Crystal & Symmetry & Case & Theory & Result & lab value \\
\hline
TaIr3 & P63/mmc & - & GGA-PBE & density 20.84 g/cm³; energy above competing phases 12 meV/atom; cohesive energy 8.21 eV/atom; states at Fermi level 0.37 per eV per atom & TaIr3 (Pm-3m): density = 20.6 g/cm³ (approximate) \\
zinc-blende CdSe & F-43m & +1% biaxial strain in the (001) plane, other dimensions held & GGA-PBEsol & computed smallest direct gap 0.422 eV & unstrained CdSe (sphalerite, F-43m): band gap = 1.7 eV (300 K, direct) \\
K2CuAlP2 & Ibam & - & GGA-PBE & density 2.85 g/cm³; energy above competing phases 34 meV/atom; cohesive energy 3.07 eV/atom & - \\
Tl2HfF6 & No. 164 & - & r2SCAN0 & computed band gap 7.07 eV & - \\
Ca3LaSbTe3 & No. 129 & - & HSE06 hybrid DFT & computed band gap 0.00 eV & - \\
CuCo3O6 & No. 155 & - & r2SCAN+U & density 6.38 g/cm³; energy above competing phases 47 meV/atom & - \\
wurtzite ZnO & P63mc & +2.4% biaxial strain in the (0001) plane & GGA-PBEsol & lattice constant a 3.309 Å; lattice constant c 5.080 Å; density 5.611 g/cm³; mean distance to the nearest neighbour 1.987 Å; shortest distance from O to its first shell of neighbours 1.987 Å; longest distance from O to its first shell of neighbours 1.993 Å & unstrained ZnO (hexagonal, P63mc): density = 5.7 g/cm³ (293 K); unstrained ZnO (wurtzite, P63mc): a = 3.249, c = 5.207 Å (300 K) \\
Sc2SSeTe & - & two-dimensional crystal & GGA-PBEsol & ionization energy 5.59 eV & - \\
ZnC4O4 & No. 12 & - & G₀W₀@r2SCAN, before the exciton & computed band gap by G0W0, before the exciton 3.73 eV & - \\
OsC3O3I3 & No. 2 & - & r2SCAN+D3 & density 4.46 g/cm³; energy above competing phases 61 meV/atom & - \\
BaCdBO3 & No. 166 & - & HSE06+D3 & computed band gap 3.43 eV & - \\
Sc3NiAl3Ge2 & No. 189 & - & r2SCAN meta-GGA & formation energy -0.79 eV/atom & - \\